Task: estimate the r²SCAN result for MgAu2Ge in P21/m, monoclinic.
Answer: volume of the unit cell (Z = 2) 146.5 Å³

Q: What does PET-MAD-S 1.6 (machine-learned potential) give for Pd5PtAg2 in Immm, orthorhombic?
A: The volume of the unit cell (16 atoms) is 247.4 Å³.

Task: estimate the PET-OMAD-S (machine-learned potential) result for 3R-silver indium oxide.
Answer: volume of the unit cell (hexagonal axes) 176.1 Å³ and number of atoms in the cell 12

Q: What does PET-MAD-S 1.6 (machine-learned potential) give for TlGaF6 in R-3, rhombohedral?
A: The volume of the unit cell (hexagonal axes) is 318.2 Å³ and the number of atoms in the cell is 24.

Q: What does r²SCAN give for Pd6Ag2BAs in R-3, rhombohedral?
A: The volume of the unit cell (hexagonal axes) is 468.9 Å³ and the number of formula units Z is 3.

Task: estimate the r²SCAN result for CdV4O11 in C2/m, monoclinic.
Answer: volume of the unit cell 442.6 Å³ and number of atoms in the cell 32

Q: What does r2SCAN+rVV10 give for Y2Sc2ZrP3 in P21/m, monoclinic?
A: The volume of the unit cell (Z = 2) is 332.3 Å³.

Task: estimate the HSEsol result for SrHgO2 in R-3m, rhombohedral.
Answer: volume of the unit cell (hexagonal axes) 235.8 Å³, number of formula units Z 3 and volume per atom 19.65 Å³

Q: What does MACE-MPA-0 (machine-learned potential) give for Nb2AlGa in F222, orthorhombic?
A: The volume of the unit cell is 531.7 Å³ and the number of formula units Z is 8.

Task: estimate the r2SCAN+rVV10 result for Ga4AsP3 in P-43m, cubic.
Answer: volume of the unit cell 165.3 Å³ and number of formula units Z 1

Task: estimate the r²SCAN result for Mn3Au4 in I4/mmm (remark: not the ground state).
Answer: volume of the unit cell (Z = 2) 237.0 Å³ and volume per atom 16.93 Å³

Q: What does r2SCAN+rVV10 give for CdOI2 in P-3, trigonal?
A: The volume of the unit cell is 2061 Å³, the number of formula units Z is 18 and the volume per atom is 28.62 Å³.

Q: What does HISS give for niobium disulphide in P42/mnm, tetragonal?
A: The volume of the unit cell (6 atoms) is 119.9 Å³ and the volume per atom is 19.98 Å³.

Q: What does HSE give for CoMgSb in F-43m?
A: The volume of the unit cell (Z = 4) is 213.3 Å³.

Q: What does PET-OMat-S (machine-learned potential) give for B20 ruthenium monosilicide?
A: The volume of the unit cell is 106.1 Å³ and the number of atoms in the cell is 8.

Task: estimate the r²SCAN result for MgIn2SeSTe2 in Pc, monoclinic.
Answer: volume of the unit cell (14 atoms) 444.8 Å³